First-principles data

Q: What does r2SCAN+U give for BiMn7O12 [No. 8]?
A: The states at the Fermi level per eV per atom of its element (Bi 6s) is 0.001, the states at the Fermi level per eV per atom of its element (Bi 6p) is 0.007, the states at the Fermi level per eV per atom of its element (Mn 3d) is 0.18 and the states at the Fermi level per eV per atom of its element (O 2p) is 0.090.